Task: estimate the r²SCAN result for Mn as a dilute alloying solute in YNi2Al3 [P6/mmm] (remark: it replaces Al; with a chemical potential of -0.92 eV for the replaced atom).
Answer: heat of solution with respect to the pure elemental solute -0.15 eV

Q: What does r²SCAN give for IrPtSi [F-43m]?
A: The electronic density of states near the Fermi level (within about 0.4 eV) is 0.304 states/eV per atom.

Q: What does r²SCAN give for Fe3Ni12Ge [P4/mmm]?
A: The Js is 1.13 T and the spin polarisation at the Fermi level is -54 %.

Task: estimate the GGA-PBEsol result for SrMg2Au2Si2 [R-3m].
Answer: electronic density of states near the Fermi level (within about 0.2 eV) 0.209 states/eV per atom

Q: What does r²SCAN give for Ca3Ni6Pd2Pt [R-3m]?
A: The DOS at EF with SOC is 0.57 per eV per atom.

Task: estimate the r²SCAN result for Ag5Al3 [Pmm2].
Answer: PDOS(EF) of silver 4d orbitals per eV per atom of Ag 0.051 and PDOS(EF) of aluminum 3p orbitals per eV per atom of Al 0.35

Task: estimate the r2SCAN shifted to the HSE06 gap result for Rb2EuF6 [P-3m1].
Answer: calculated E_onset − Eg 0.22 eV, E_onset (direct absorption, α = 10/μm) 2.69 eV, α_direct at λ = 589 nm 0.74 per μm and limiting efficiency of a 0.5-micrometre-thick solar cell based on the direct absorption spectrum 16.9 %

Q: What does r²SCAN give for CsClO3 [R3m]?
A: The K0 is 18 GPa.